Calculated properties

LiMnTiO4 (space group P4322) by DFT (r2SCAN) -> net magnetic moment 0.00 μB per formula unit
BiCo2MoO4NF2 (space group I4mm) by r²SCAN+rVV10 -> net magnetic moment 0.00 μB per formula unit
cubic SrRuO3 (space group Pm-3m) by DFT-PBE (remark: doubtful) -> net magnetic moment 1.48 μB per formula unit
Na2ZnS2 (space group Ibam) by DFT-PBE -> net magnetic moment 0.00 μB per formula unit
TlAm2Cl6 (space group P-31m) by r²SCAN+rVV10 -> net magnetic moment 13.00 μB per formula unit
Ag2Ni3SbO8 (space group R-3m) by TPSS (remark: another spin order may be lower) -> net magnetic moment 3.00 μB per formula unit
HgMo3Te3 (space group P63/m) by DFT (r2SCAN) -> net magnetic moment 0.27 μB per formula unit
CsTlTiO3 (space group P21/m) by HSEsol -> net magnetic moment 0.00 μB per formula unit
Fr2CoO3 (space group Cmcm) by r²SCAN+U -> net magnetic moment 0.00 μB per formula unit
LaPtAlO (space group P4/nmm) by DFT-PBEsol -> net magnetic moment 0.00 μB per formula unit
Y2MnFeO6 (space group Fm-3m) by DFT (LDA) (remark: another spin order may be lower) -> net magnetic moment 7.0 μB per formula unit
Rb3Mn2As2F13 (space group C2/m) by r²SCAN+U -> net magnetic moment 0.00 μB per formula unit